DFT results

Task: estimate the r²SCAN result for CaSnIrO<sub>6</sub> [P-31c] (T = 600 K).
Answer: median speed (heat carriers along the worst direction) 1.5 km/s and median lifetime (heat carriers along the worst direction) 7.1 ps

Task: estimate the r²SCAN result for PbB<sub>2</sub>O<sub>3</sub>F<sub>2</sub> [P31m] (T = 300 K).
Answer: median speed (heat carriers along the best direction) 2.2 km/s and median lifetime (heat carriers along the best direction) 13 ps